Computed values

| compound | space group | theory | result |
|---|---|---|---|
| D019 InTi3 | #194 | DFT (PBEsol) | unit cell volume (8 atoms) 139.7 Å³; volume per atom 17.46 Å³ |
| CaC4Se4 | #141 | AM05 | volume of the conventional unit cell 986.0 Å³; number of atoms in the cell 36 |
| Au | #139 | DFT (PBEsol) | volume of the unit cell 34.88 Å³; number of atoms in the cell 2; volume per atom 17.44 Å³ |
| AlHTe | Cmc21 | r2SCAN meta-GGA | unit-cell volume 284.6 Å³; number of formula units Z 4 |
| C54 TiSi2 | - | DFT-LDA | unit cell volume (24 atoms) 324.9 Å³ |
| TaGe2 | I4/mmm | PET-OMat-S (machine-learned potential) | volume of the conventional unit cell (6 atoms) 99.09 Å³ |
| Y2SbO8As | #13 | r2SCAN meta-GGA | conventional cell volume 292.1 Å³; number of formula units Z 2 |
| HfAg2Cl6 | #148 | HSE06+D3 | unit-cell volume (hexagonal axes) 643.1 Å³; number of atoms in the cell 27 |